{"compound": "HfSi₂GeO₈", "space_group": "#35", "method": "GGA-PBEsol", "static k value": 33.8}
{"compound": "hafnium zirconate (HfZrO₄)", "space_group": "#7", "system": "pair made of F on the O site and W on the Hf site, chemically ordered alloy", "method": "r²SCAN", "remark": "some electrons of F_O–W_Hf(-2) may be the host's own", "(1-/2-) charge transition level above the VBM [eV]": 4.02}